First-principles data

CdSr₂O₃ (C2/c, no. 15) by HSE06 -> theoretical density 5.939 g/cm^3, mean nearest-neighbour (NN) spacing 2.429 Å, lattice parameter a 6.083 Å, b-axis lattice constant 10.67 Å, length of lattice vector c 6.103 Å, β (conventional cell) 108.6 degrees
Mo₀.₇₅W₀.₂₅S₂/MoSTe heterobilayer by r²SCAN+rVV10 -> interlayer binding energy per unit area 18.0 meV/Å², interlayer separation 3.67 Å, interface dipole energy 0.118 eV
MoCrC (P3m1) by HSE06 -> electronic density of states near the Fermi level (within about 0.4 eV) 0.490 states/eV per atom
C₁₅H₁₀BrFO₂S (P-1, no. 2) by r²SCAN+rVV10 -> hull distance 273 meV per atom, atomisation energy per atom 5.14 eV/atom, theoretical density 1.84 g/cm^3
InGa2AlP4 (P3m1), (11-20) surface, 5.9 Å film by GGA-PBEsol -> surface energy γ 0.78 J/m^2
Ti₃CN₂ (Immm, no. 71), (001) face, outermost layer TiN, subsurface TiC by r²SCAN -> average surface stress (f_xx + f_yy)/2 (positive in tension) 1.3 N/m
crystalline HfNbN₂ on a ZrO₂ substrate, with 4.5 O/nm² at the interface by r²SCAN (remark: a learned potential made the glass; this method failed its lab check) -> eWF 4.420 eV
Sc₂AgGa₃ (P3m1, no. 156) by r²SCAN -> average Bader charge of Sc 1.51 e, average Bader charge of Ag -1.08 e, average Bader charge of Ga -0.65 e
ZrNbW14 (Cmmm) by r²SCAN -> interband ε_2 at 3 eV 20, interband ε_2 at 5 eV 21
VCoIrZn (F-43m) by r²SCAN -> absorption cross section per unit volume of a small sphere in water from 400 to 700 nm 8.1 μm²/μm³, absorption cross section per unit volume of a small sphere in water from 700 to 1350 nm 3.0 μm²/μm³
CaAlTaO₅ (C2/c, no. 15), Tb-on-Ca substitution, optimal growth conditions for forming the defect by r²SCAN with HSE06 band edges (remark: further charges may be stable) -> formation energy for E_F in the middle of the band gap -1.04 eV
Cs₅P₂Br₂ (Cmce, no. 64) by r²SCAN+rVV10 -> Cs 5p orbital occupancy per atom 6.0, barycentre of the filled part of the Cs 5p band referenced to the valence band edge E_v -10.41 eV, P 3p orbital occupancy per atom 4.2, barycentre of the filled part of the P 3p band referenced to the valence band edge E_v -2.25 eV, Br 4p orbital occupancy per atom 5.8, barycentre of the filled part of the Br 4p band referenced to the valence band edge E_v -4.64 eV
CaZn₁₂ (I4/mmm, no. 139) by r²SCAN -> calculated energy gap 0.00 eV
SrNb(PO₄)₂ (C2/m, no. 12) by r²SCAN -> Bader volume averaged over Sr sites 17.9 Å^3, Bader volume averaged over Nb sites 10.5 Å^3, Bader volume averaged over P sites 2.8 Å^3, Bader volume averaged over O sites 16.0 Å^3
MnFe3Ir12 (P4/mmm) by r²SCAN -> modulus of elasticity in shear 166 GPa, elastic modulus 421 GPa, ν 0.27, theoretical density 19 g/cm^3, bulk modulus −V(∂P/∂V) 301 GPa, elastic anisotropy (universal index) 0.54
Ca2InGe (Amm2) by r²SCAN -> In 5s orbital occupancy per atom 1.4, occupied In 5s band center relative to the Fermi level -5.37 eV, In 5p orbital occupancy per atom 2.8, occupied In 5p band center relative to the Fermi level -1.77 eV, Ge 4s orbital occupancy per atom 1.5, occupied Ge 4s band center relative to the Fermi level -7.94 eV
Na₂AsS₃ (C2/m, no. 12) by r²SCAN -> effective mass of electrons 0.99 m_0
La₅Sb₂NSe (P4/mmm, no. 123) by r²SCAN+rVV10 -> interband ε_2 at 0.5 eV 47, interband ε_2 at 0.75 eV 23, interband ε_2 at 1 eV 14, interband ε_2 at 1.25 eV 11, interband ε_2 at 1.5 eV 6.1, interband ε_2 at 2 eV 5.9
Ag3PdF8 (R-3m) by r²SCAN -> interband ε_2 at 3 eV 1.7, interband ε_2 at 5 eV 2.6
CaCu₃Ni₄O₁₂ (Im-3, no. 204) by r²SCAN+U -> μ_Cu 0.10 μ_B, μ_Ni 1.02 μ_B, μ_O -0.12 μ_B
PbHCl3 (P-1) by r²SCAN+rVV10 -> energy separation between the two highest valence bands 0.28 eV
Tm₂Ni₂Sn (P4/mbm, no. 127) by r²SCAN -> average Bader charge of Tm 1.48 e, average Bader charge of Ni -1.07 e, average Bader charge of Sn -0.82 e
Tl₂HgI₂Br₂ (Ama2, no. 40) by r²SCAN+rVV10 -> average Bader charge of Tl 0.66 e, average Bader charge of Hg 0.54 e, average Bader charge of I -0.37 e, average Bader charge of Br -0.56 e
Y₂Pt₄Al₃Ge (P-4m2, no. 115) by r²SCAN -> calculated energy gap 0.00 eV